Formula; Symmetry; System; Method; Remark; Work function Φ [eV]
Ti3VMo; C2/m, #12; (31-1) face; r²SCAN; -; 3.63
SrAg4; I4/mmm, #139; (100) face, 4.3-Å-thick slab; GGA-PBEsol; doubtful; 3.90
Ba3Ru2IrO9; R-3m, #166; (0001) face, terminated by 3 O, with Ba beneath; r²SCAN; -; 3.75
Sm4AsS3; C2/m, #12; (31-1) face; r²SCAN; -; 2.46